HSE06 run on Y₃AlVS₇ (P6₃) finished: theoretical band gap = 2.43 eV